Computed values

Within HSE06 hybrid DFT, MnNbVO$_{6}$ (P1) (lattice fixed to that of CuNbVO$_{6}$) is found to have a calculated bandgap energy of 2.16 eV. AlSn2GeC3N (Pm) was studied in DFT-LDA, where its calculated bandgap energy equals 1.63 eV. Y$_{2}$Ga$_{4}$ScAlN$_{8}$ (Amm2) (uniaxial strain ∥ [001]: -3%) was studied in DD-r2SCANH, where its calculated bandgap energy equals 2.87 eV. In$_{3}$Al$_{3}$P$_{2}$As$_{4}$ (P3m1) was studied in SCAN, where its calculated bandgap energy equals 0.90 eV. Lu$_{2}$CTe (P6$_{3}$/mmc) was studied in r2SCAN meta-GGA, where its calculated bandgap energy equals 0.00 eV. YTaRu4Ge2 (P4/mmm) was studied in HSE06 hybrid DFT, where its calculated bandgap energy equals 0.28 eV. Within DD-RSH-CAM, C$_{10}$H$_{14}$O$_{4}$Pt (P-1) (pressure: 2 GPa) is found to have a calculated bandgap energy of 5.22 eV. Within optB88-vdW, SnHgSe2 (P63mc) is found to have a calculated bandgap energy of 0.32 eV. Within TPSS, BeCN$_{2}$ (I-4m2) (pressure: 2.5 GPa) is found to have a calculated bandgap energy of 3.75 eV. NbMo$_{2}$ (P-3m1) was studied in r2SCAN meta-GGA, where its calculated bandgap energy equals 0.00 eV. Within HSE06 hybrid DFT, In$_{3}$NpF$_{7}$ (Cm) is found to have a calculated bandgap energy of 2.63 eV. Within r2SCAN meta-GGA, PtAgAu (P3m1) is found to have a calculated bandgap energy of 0.00 eV.